Simulation summary

| Compound | Space group | Case | Theory | Remark | Result |
|---|---|---|---|---|---|
| Rb3TiF6 | #2 | - | r²SCAN+U | - | magnetic moment on the titanium atom 0.72 μB |
| Y2Sc3Ru2 | #12 | - | r²SCAN | - | interband ε2 at 3 eV 17; interband ε2 at 5 eV 6.0 |
| BaZn3In2O7 | #186 | - | r²SCAN + spin-orbit coupling | - | r2SCAN gap with SOC 1.54 eV |
| Ti2Ni2AlBi | #122 | C_Bi, under the most favorable growth conditions for the defect | r²SCAN with HSE06 band edges | further charges may be stable | formation energy with the Fermi level at midgap 5.67 eV |
| Gd3CuO6 | #2 | - | r²SCAN | - | bulk modulus B0 138 GPa |
| C8H22N8NiO10 | P-1 | - | r²SCAN+rVV10 | - | B/G ratio 2.59; longitudinal wave velocity 4.82 km/s; transverse speed of sound 2.43 km/s; mean acoustic wave velocity 2.73 km/s; Debye temperature 408 K; amorphous limit of the lattice thermal conductivity 1.4 W m-1 K-1 |
| Ti4WO11 | C2 | temperature: 300 | HSE | - | κL along the highest-κL direction (BTE, HSE06, 300 K) 5.56 W m-1 K-1; mean phonon thermal conductivity κph at 300 K for isotopically pure material (Boltzmann transport, HSE06) 3.84 W m-1 K-1; fraction of the scattering of heat-carrying phonons arising from four-phonon (4ph) processes in an HSE06 Boltzmann transport calculation at 300 K 10.8 %; Λ at κ_cum/κL = 0.5 (HSE06 phonon BTE, 300 K) 18.1 nm; lattice thermal conductivity along the a axis at 300 K from the Boltzmann transport equation with HSE06 2.87 W m-1 K-1; bb component of the lattice thermal conductivity tensor at 300 K (BTE with HSE06 force constants) 5.56 W m-1 K-1 |
| Ba2La4Bi3N2 | #139 | - | r²SCAN+rVV10 | - | ε1 at 633 nm 9.6; absorptive part ε2 of the complex permittivity for 633 nm light 5.6 |
| bismuth ruthenate | #227 | - | GGA-PBEsol | - | V/N 12.2 Å³/atom |
| CsAs2Te4 | #1 | (010) surface | r²SCAN | - | specific surface energy 0.09 J/m2 |
| ScHf4S8 | #166 | - | r²SCAN | - | Sc 3d orbital occupancy per atom 1.8; Hf 5d orbital occupancy per atom 2.8; S 3p orbital occupancy per atom 4.6; centre of gravity of the occupied S 3p states with respect to the Fermi energy -4.51 eV |
| BaVSeS2 | #38 | - | r²SCAN | - | density of states at the Fermi level 0.42 per eV per atom |
| Ni(HSeO3)2·4H2O | #15 | - | r²SCAN+U+rVV10 | elastically unstable | elastic constant C11 50.3 GPa; elastic constant C12 22.4 GPa; elastic constant C13 36.0 GPa; elastic constant C22 40.3 GPa; elastic constant C23 23.3 GPa; elastic constant C33 88.1 GPa |
| RbNiI3 | P63/mmc | - | r²SCAN+U+rVV10 shifted to the HSE06 gap | - | static refractive index n(0) 2.09; optical dielectric constant 4.35; real part of the complex refractive index at 589 nm 2.22; Δn (long-wavelength limit) 0.018; birefringence Δn at 589 nm 0.023; direct absorption onset at α = 1 μm⁻¹ 2.80 eV |
| RbGeClF2 | P21/m | - | r²SCAN+rVV10 | - | minimum Ge–F interatomic distance 1.83 angstrom; minimum Ge–Cl interatomic distance 2.40 angstrom; minimum Rb–F interatomic distance 2.84 angstrom |
| AgGeF6 | #12 | - | r²SCAN+rVV10 | - | heat of formation -2.15 eV/atom |
| Hf (0001)/HfO2 (210) (polar orthorhombic hafnia structure) interface | - | - | r²SCAN+rVV10 | this method failed a lab check: a work of adhesion's change between two substrates | W_sep 2.08 J/m2; work of adhesion Wad (at most 2γ_metal) 2.08 J/m2; contact angle (CA) 92.2 degrees |
| Nb3Rh3Pd2 | Immm | - | r²SCAN | - | interband ε2 at 3 eV 26; interband ε2 at 5 eV 10 |
| neodymium aluminum borate | #155 | - | r²SCAN | signs depend on the cell's orientation | r11^ion 0.67 pm/V; r41^ion 0.09 pm/V |
| BaCuV2O7 | Pnma | - | r²SCAN | - | density of states effective mass for electrons 6.5 m0; electron effective density of states (Nc) at 300 K 4.2e+20 cm^-3; energy separation to the next conduction band of the same spin 0.00 eV; energy separation to the opposite-spin conduction band minimum 1.22 eV; mh* 27 m0; DOS effective mass m*_DOS (holes) 16 m0 |
| La2YCuTe5 | Cmc21 | - | r²SCAN+rVV10 | - | average partial charge on lanthanum by Bader partitioning 1.72 e; average partial charge on yttrium by Bader partitioning 1.79 e; average partial charge on copper by Bader partitioning 0.12 e; average partial charge on tellurium by Bader partitioning -1.07 e |
| SrMg14CoO16 | Pmmm | - | r²SCAN+U | - | hole effective mass along [100] 2.8 m0; m*h,b 10 m0 |
| Co4Pt2Cu | #166 | (11-20) surface, 6.5 Å slab | PET-OMat-S (machine-learned potential) | - | specific surface energy 2.15 J/m2 |
| Cs2RaAm2O7 | #139 | - | r²SCAN | - | E_above_hull 0.0 meV/atom; cohesive energy (E_coh) 4.79 eV/atom; density ρ 8.01 g/cm^3; formation energy per atom including spin-orbit coupling -2.615 eV/atom |